According to DFT-HSE06, Ba$_4$PTe$_2$Br (I4/mmm) has a cell volume (16 atoms) of 655.1 Å³.
According to DFT-PBE, Mo$_2$WTaN$_4$ (Pmm2) has a cell volume (16 atoms) of 166.6 Å³.
According to r2SCAN+rVV10, SiGe7 (P-43m) has a cell volume (8 atoms) of 179.0 Å³ and a volume per atom of 22.37 Å³.
At the DFT-PBE level, Zr$_3$Si$_3$N$_8$ (R3) shows a cell volume (hexagonal axes, Z = 3) of 505.2 Å³.
At the DFT-PBE level, Na2TiS3 (C2/m) shows a cell volume (24 atoms) of 478.3 Å³.
At the DFT-HSE06 level, Au2CuSb2Sn (R3m) shows a cell volume (hexagonal axes) of 417.9 Å³ and a number of atoms in the cell of 18.
At the rev-vdW-DF2 level, Al$_3$Cu$_2$Pd (P4/mmm) shows a cell volume of 81.60 Å³ and a number of atoms in the cell of 6.
According to DFT-r2SCAN, HfNi2Si2 (I4/mmm) has a cell volume of 133.4 Å³ and a number of atoms in the cell of 10.
According to rVV10, In2Po5 (C2/m) has a cell volume of 535.5 Å³, a number of formula units Z of 2 and a volume per atom of 38.25 Å³.
At the r2SCAN+D3(BJ) level, NaAg3Li2Sb2 (P3m1) shows a cell volume (Z = 1) of 163.3 Å³ and a volume per atom of 20.41 Å³.
According to SevenNet-l3i5 (machine-learned potential), FeOsSrO$_6$ (P$\bar{3}$1m) (remark: not the ground state) has a cell volume (18 atoms) of 254.1 Å³.
At the DFT-HSE06 level, Al$_6$Cu$_2$AgNi (P3m1) shows a cell volume of 151.3 Å³ and a number of formula units Z of 1.
At the Hartree-Fock level, ZrMgNa$_2$Se$_4$ (P2/m) shows a cell volume of 197.6 Å³, a number of formula units Z of 1 and a volume per atom of 24.69 Å³.
At the r2SCAN+rVV10 level, CsScTiO4 (P21/m) shows a cell volume (14 atoms) of 229.5 Å³.
According to DFT-r2SCAN, C40 VSi2 (P6222) has a cell volume of 112.4 Å³ and a number of formula units Z of 3.
At the DFT-PBE level, Y$_3$GdO$_6$ (P$\bar{1}$) shows a cell volume (20 atoms) of 308.0 Å³.
At the DFT-r2SCAN level, Mg2Cd5S5Se2 (R3m) shows a cell volume (hexagonal axes, 42 atoms) of 853.5 Å³.
At the DFT-PBEsol level, Sn4SiGe3 (Pm) shows a cell volume of 224.9 Å³, a number of formula units Z of 1 and a volume per atom of 28.11 Å³.
According to DFT-r2SCAN, YZr2Pd9 (P4/mmm) has a cell volume of 196.1 Å³, a number of atoms in the cell of 12 and a volume per atom of 16.34 Å³.
At the DFT-PBE level, fluorite HfH2 (Fm-3m) shows a cell volume of 105.6 Å³ and a number of atoms in the cell of 12.
At the r2SCAN-L level, CdCa$_2$TeO$_6$ (R3) shows a cell volume (hexagonal axes, 30 atoms) of 400.4 Å³.
At the DFT (LDA) level, InGaTe2 (P-6m2) shows a cell volume of 254.8 Å³ and a number of formula units Z of 2.
At the BEEF-vdW level, SnCoBa$_2$ (R3m) shows a cell volume (hexagonal axes) of 488.0 Å³ and a number of atoms in the cell of 12.
According to DFT-r2SCAN, Cu$_3$Si$_3$B$_2$ (P$\bar{1}$) has a cell volume of 617.3 Å³, a number of atoms in the cell of 48 and a volume per atom of 12.86 Å³.
At the DFT-PBE level, WTi (Cmmm) shows a cell volume of 64.60 Å³, a number of atoms in the cell of 4 and a volume per atom of 16.15 Å³.
According to rigid-ion Morse (force field), ZnMg$_3$O$_4$ (Pm$\bar{3}$m) has a cell volume of 75.28 Å³ and a number of formula units Z of 1.
At the DFT-r2SCAN level, InZrFe$_2$ (Pmma) shows a cell volume of 136.3 Å³ and a number of atoms in the cell of 8.
At the DFT-PBE level, MgLiAg$_4$La$_2$ (P4/mmm) shows a cell volume (8 atoms) of 191.9 Å³.
According to HSE12s+SOC, Ga$_4$La$_4$O$_4$Se$_3$S$_5$ (Pm) has a cell volume (Z = 1) of 381.9 Å³.
At the AM05 level, VTa$_3$N$_2$ (P3m1) shows a cell volume (Z = 1) of 74.95 Å³.
At the DFT (LDA) level, Ag3NbS3Se (R3m) shows a cell volume (hexagonal axes, Z = 3) of 605.2 Å³ and a volume per atom of 25.22 Å³.
According to DFT-PBE, ScTe$_2$Sb$_3$Se (R3m) has a cell volume (hexagonal axes, Z = 3) of 618.2 Å³.